First-principles data

With revTPSS, we obtain for tetragonal ScNbO4 (No. 115) a volume of the conventional unit cell (Z = 1) of 63.91 Å³ and a volume per atom of 10.65 Å³.

Calculations on orthorhombic Ga3Al2Sb5 (No. 44) with DFT-PBE yield a unit-cell volume of 602.2 Å³ and a number of formula units Z of 2.